Simulation summary

| crystal | symmetry | method | remark | result |
|---|---|---|---|---|
| InAlS3 | Cm | PBE+D3(BJ) | - | volume of the conventional unit cell (Z = 2) 206.1 Å³ |
| TaNb3O8 | C2/m | CHGNet 0.3.0 (machine-learned potential) | - | volume of the conventional unit cell 291.3 Å³; number of formula units Z 2 |
| IrPdSi2 | Pmc21 | PET-OMat-S (machine-learned potential) | - | volume of the conventional unit cell 118.1 Å³; number of atoms in the cell 8; volume per atom 14.76 Å³ |
| BaCu2HfS4 | I222 | rMS-RPBEl | - | volume of the conventional unit cell 402.1 Å³; number of formula units Z 2 |
| Si3As4 | P-43m | DFT-r2SCAN | - | volume of the conventional unit cell (Z = 1) 151.2 Å³ |
| ZnSn3Sb4 | R3m | r2SCAN+rVV10 | - | volume of the conventional unit cell (hexagonal axes, 24 atoms) 848.2 Å³ |
| Mg3HgO4 | C2/m | MACE-MPA-0 (machine-learned potential) | - | volume of the conventional unit cell 175.3 Å³; number of formula units Z 2 |
| K3SmSb2 | Ia-3 | r2SCAN+rVV10 | - | volume of the conventional unit cell (96 atoms) 3871 Å³; volume per atom 40.32 Å³ |
| Ba2Cu2UTe5 | C2/m | r2SCAN+rVV10 | - | volume of the conventional unit cell 622.4 Å³; number of atoms in the cell 20 |
| NaAgO | R3m | DFT-r2SCAN | doubtful: it relaxed to a cell whose proportions differ from the given one's by over 8% | volume of the conventional unit cell (hexagonal axes, Z = 12) 540.0 Å³ |
| HfMoZrCN2 | Cmcm | DFT-HSE06 | - | volume of the conventional unit cell (Z = 4) 273.3 Å³ |
| NbIr2 | I41/amd | DFT-HSE06 | - | volume of the conventional unit cell 188.6 Å³; number of formula units Z 4; volume per atom 15.72 Å³ |